DFT results

r2SCAN meta-GGA run on NbV4Fe5 (P4/mmm, No. 123) finished: electron occupation of the 4d subshell per niobium atom = 4.4, occupied Nb 4d band center relative to the Fermi level = -2.37 eV, electron occupation of the 3d subshell per vanadium atom = 3.9, occupied V 3d band center relative to the Fermi level = -2.39 eV, electron occupation of the 3d subshell per iron atom = 6.7, occupied Fe 3d band center relative to the Fermi level = -2.88 eV
r²SCAN+rVV10 run on TlIn3Br4 (Cmmm, No. 65) finished: electron occupation of the 4p subshell per bromine atom = 5.3, centroid of the occupied Br 4p PDOS (E_VBM = 0) = -3.26 eV